Simulation summary

crystal, symmetry, method, remark, magnetic moment per formula unit [μB]
Dy₂Te₅O₁₃, P1̄, r2SCAN+rVV10, 4f moments left out, 0.00
Na3Sc2PaS6, C2/m, r2SCAN, -, 0.00